Simulation summary

[r2SCAN] barium iridium antimonide (BaIrSb) (space group #109): cell volume = 342.6 Å³, number of formula units Z = 4, volume per atom = 28.55 Å³
[r²SCAN+U] strontium scandate (space group #63): cell volume = 352.0 Å³, number of formula units Z = 4
[r²SCAN+rVV10] Th₂SbON (space group #156): cell volume = 107.2 Å³, number of atoms in the cell = 5
[PET-OMat-S (machine-learned potential)] PtAg3 (space group Pm-3m): cell volume = 68.12 Å³, number of formula units Z = 1
[HSE06+D3(BJ)] Bi2Te3-type indium sesquitelluride: cell volume (hexagonal axes, Z = 3) = 433.9 Å³, volume per atom = 28.93 Å³
[PBE] Sr₂SiSe₄ (space group #4): cell volume (Z = 2) = 405.6 Å³
[PET-OMAD-S (machine-learned potential)] anti-NiAs-type niobium(III) nitride: cell volume (4 atoms) = 42.72 Å³
[MS2] iodargyrite (silver monoiodide): cell volume = 138.2 Å³, number of formula units Z = 2